* Ni6CoFe [Cmcm, No. 63]: DFT-PBEsol (remark: another spin order may be lower) net magnetic moment 8.31 μB/formula unit
* SnMn2S4 [Fd-3m, No. 227]: DFT-r2SCAN total magnetic moment 0.00 μB per formula unit
* NiAs2O4 [P4_2/mbc, No. 135]: r2SCAN+U net moment per formula unit 0.00 μB
* LiCoO2 [P4/mmm]: DFT-PBEsol (remark: another spin order may be lower) total spin moment 2.16 μB/formula unit
* Al5Bi3O12 [Ia-3d, No. 230]: DFT-r2SCAN net magnetic moment 0.00 μB/formula unit
* HfLa3N4 [R-3m, No. 166]: DFT-r2SCAN total magnetic moment 0.00 μB per formula unit
* Au4W2Ta3Mg3 [P4/mmm, No. 123]: DFT-r2SCAN net magnetic moment 0.00 μB per formula unit
* SnIr3Sc3P2 [P-6m2, No. 187]: DFT-r2SCAN magnetic moment per formula unit 0.00 μB
* Ca2TaVO6 [P21/c]: DFT-HSE06 net magnetic moment 0.00 μB/formula unit
* GaCuFe2 [P4/mmm, No. 123]: DFT-r2SCAN total spin moment per formula unit 5.09 μB
* GdNaCl4 [P-1, No. 2]: PBE+U (remark: other calculations of this phase find no net moment) total magnetic moment 7.00 μB per formula unit
* Rh2NdAs2 [P4/nmm, No. 129]: DFT-PBE (remark: other calculations of this phase find no net moment) net magnetic moment 3.51 μB per formula unit